Computed values

With r2SCAN meta-GGA, we obtain for CaSe (F-43m) a conventional cell volume (8 atoms) of 282.2 Å³.

Calculations on LaCoC2 (P41) with r2SCAN meta-GGA yield a conventional cell volume (Z = 4) of 215.9 Å³.

With GGA-PBEsol, we obtain for LiInSnTe3Se (P1) a conventional cell volume of 222.1 Å³, a number of atoms in the cell of 7 and a volume per atom of 31.73 Å³.

With r²SCAN+rVV10, we obtain for TmAgTe2 (No. 164) a conventional cell volume (Z = 1) of 110.6 Å³ and a volume per atom of 27.64 Å³.

Calculations on KLaSn2O6 (Imm2) with HSE06 hybrid DFT yield a conventional cell volume (Z = 2) of 264.4 Å³.

Calculations on W2TiSnS8 (No. 12) with r2SCAN meta-GGA yield a conventional cell volume (Z = 2) of 500.0 Å³.

Calculations on cubic AlV2O4 with GGA-PBEsol (remark: doubtful) yield a conventional cell volume of 535.1 Å³ and a number of atoms in the cell of 56.

With r2SCAN meta-GGA, we obtain for Hf18Si11N22 (No. 189) a conventional cell volume of 658.4 Å³, a number of atoms in the cell of 51 and a volume per atom of 12.91 Å³.

Calculations on Mn3Pd12Cu (No. 123) with r2SCAN meta-GGA yield a conventional cell volume (16 atoms) of 235.0 Å³.

With r2SCAN meta-GGA, we obtain for NaLaTe2 (No. 164) a conventional cell volume (4 atoms) of 141.9 Å³ and a volume per atom of 35.47 Å³.

With r2SCAN meta-GGA, we obtain for MgHgZn2Se4 (No. 121) a conventional cell volume of 402.5 Å³, a number of formula units Z of 2 and a volume per atom of 25.16 Å³.

Calculations on Li2CaHgAl6Si6O24 (No. 147) with r2SCAN meta-GGA yield a conventional cell volume (80 atoms) of 1006 Å³.